First-principles data

Task: estimate the HSE06 result for the H-N pair (H(i)–N(i)) in baddeleyite-type hafnium oxide (remark: H_i–N_i(-2) can rearrange into a lower defect; the host may rearrange around H_i–N_i(-2); H_i–N_i can rearrange into a lower defect).
Answer: metastable transition level ε(−1/−2) measured from the VBM 2.79 eV and metastable transition level ε(−1/−2) measured down from the CBM 2.90 eV

Task: estimate the r²SCAN result for the Cl-F pair (Cl(O)–F(i)) in monoclinic zirconia.
Answer: metastable transition level ε(+2/+1) measured from the VBM 0.96 eV and metastable transition level ε(+1/0) measured from the VBM 0.40 eV